Simulation summary

With HSE06 hybrid DFT, we obtain for NbW in Cmmm (at 5 GPa) an electronic density of states near the Fermi level (within about 0.2 eV) of 0.585 states/eV per atom and a Fermi velocity averaged over the Fermi surface of 7.924 10⁵ m/s.
With BEEF-vdW, we obtain for AgCu$_5$ in No. 189 (in the unit cell of AgZn$_5$) an electronic density of states near the Fermi level (within about 0.2 eV) of 0.324 states/eV per atom.